Calculated properties

Task: estimate the MACE-MPA-0 (machine-learned potential) result for tetragonal Y2NBi (P4/nmm).
Answer: volume of the unit cell (8 atoms) 186.4 Å³ and volume per atom 23.30 Å³

Q: What does r²SCAN give for orthorhombic TaIr5 (Cmmm)?
A: The cell volume V (Z = 2) is 176.9 Å³ and the volume per atom is 14.74 Å³.

Task: estimate the r2SCAN+rVV10 result for MgIn4Al2SiP8 (P2).
Answer: volume of the unit cell 365.8 Å³, number of formula units Z 1 and volume per atom 22.86 Å³

Q: What does r²SCAN give for rhombohedral PdPbF6 (R-3) (remark: doubtful: two programs disagree under PBEsol)?
A: The unit cell volume (hexagonal axes, 24 atoms) is 370.4 Å³.

Task: estimate the GGA-PBEsol result for orthorhombic SrMg2PtSn (Fmm2).
Answer: cell volume V (Z = 4) 484.2 Å³ and volume per atom 24.21 Å³

Q: What does LDA give for tetragonal VCo3Ga2 (P4/mmm)?
A: The cell volume V is 66.82 Å³, the number of formula units Z is 1 and the volume per atom is 11.14 Å³.

Q: What does GGA-PBEsol give for tetragonal AlInGa2As4 (P-42m)?
A: The unit cell volume is 192.4 Å³ and the number of formula units Z is 1.

Task: estimate the SevenNet-l3i5 (machine-learned potential) result for Mo4TiN5 (R-3m).
Answer: unit cell volume (hexagonal axes) 305.9 Å³, number of formula units Z 3 and volume per atom 10.20 Å³

Q: What does PET-OMat-S (machine-learned potential) give for AuCo4Al5 (Cm)?
A: The unit cell volume is 273.5 Å³ and the number of formula units Z is 2.

Task: estimate the r²SCAN result for tetragonal Hf2Ru2Rh4B (I4/mmm).
Answer: conventional cell volume (18 atoms) 254.7 Å³

Q: What does SevenNet-0 (machine-learned potential) give for trigonal SrBi2O6 (P-31m)?
A: The cell volume V is 149.6 Å³ and the number of formula units Z is 1.

Task: estimate the r²SCAN result for hexagonal La2O3 (P-3m1).
Answer: conventional cell volume (5 atoms) 82.15 Å³ and volume per atom 16.43 Å³

Q: What does r²SCAN give for tetragonal KPd6Se2 (P4/mmm)?
A: The unit-cell volume (9 atoms) is 171.3 Å³.

Q: What does r²SCAN give for trigonal K2Hf(PO4)2 (P-3)?
A: The unit cell volume is 207.6 Å³ and the number of formula units Z is 1.

Task: estimate the r²SCAN result for chalcopyrite InGaAs2.
Answer: volume of the unit cell (16 atoms) 407.2 Å³ and volume per atom 25.45 Å³

Task: estimate the LDA result for rhombohedral In5NP3As (R3m).
Answer: unit cell volume (hexagonal axes) 701.5 Å³ and number of atoms in the cell 30

Q: What does r²SCAN give for triclinic Li2SeO4·H2O (P1)?
A: The volume of the conventional unit cell is 110.7 Å³ and the number of atoms in the cell is 10.

Q: What does PET-OMat-S (machine-learned potential) give for LaPdO4 (P-1)?
A: The conventional cell volume is 85.96 Å³ and the number of formula units Z is 1.

Task: estimate the EAM (force field) result for trigonal TiMo2AlCo8 (P3m1).
Answer: volume of the unit cell 157.6 Å³ and number of formula units Z 1

Q: What does MS2 give for Nb2Zn (I4/mmm)?
A: The unit cell volume (6 atoms) is 98.89 Å³.

Q: What does SevenNet-l3i5 (machine-learned potential) give for triclinic YGaAl6O12 (P1)?
A: The cell volume V is 213.5 Å³ and the number of formula units Z is 1.

Task: estimate the r²SCAN result for BaLaCuF7 (P-1).
Answer: unit-cell volume (Z = 4) 584.8 Å³

Q: What does GGA-PBEsol give for HfAgZn6 (P4/mmm)?
A: The unit cell volume (8 atoms) is 120.8 Å³.

Q: What does r2SCAN+D3 give for trigonal ZrI2 (P31m)?
A: The cell volume (9 atoms) is 297.6 Å³.

Q: What does GGA-PBEsol give for HgMg5Te6 (Cm)?
A: The volume of the conventional unit cell is 806.1 Å³, the number of atoms in the cell is 24 and the volume per atom is 33.59 Å³.

Q: What does GGA-PBEsol give for triclinic PdGaF6 (P-1)?
A: The volume of the conventional unit cell (Z = 1) is 98.10 Å³.

Task: estimate the r²SCAN result for tetragonal ZrIr2 (I41/amd).
Answer: unit cell volume 388.6 Å³ and number of atoms in the cell 24

Q: What does HSE give for CdAl4Sb4Se (R3m)?
A: The volume of the conventional unit cell (hexagonal axes, Z = 3) is 878.1 Å³.

Task: estimate the r²SCAN result for monoclinic LaSc3O6 (P21/c).
Answer: volume of the unit cell (Z = 8) 1030 Å³

Q: What does PET-OMAD-S (machine-learned potential) give for tetragonal RuRhGa2 (P4/mmm)?
A: The unit cell volume is 53.18 Å³ and the number of atoms in the cell is 4.

Task: estimate the GGA-PBEsol result for cubic CsRbTe (F-43m).
Answer: unit-cell volume 641.5 Å³ and number of atoms in the cell 12

Q: What does SCAN give for tetragonal BaMg6Al2 (P4/mmm)?
A: The unit cell volume is 225.7 Å³ and the number of formula units Z is 1.